Simulation summary

At the vdW-DF2 level, a (10-10) slab of AlZn2PdY4 (about 7 Å thick ({211} on the underlying cubic axes)) shows a density of states within about 0.2 eV of the Fermi level of 0.925 states/eV per atom.
At the DFT-HSE06 level, ScPt2Ga [I4/mmm] shows a density of states within about 0.2 eV of the Fermi level of 0.119 states/eV per atom.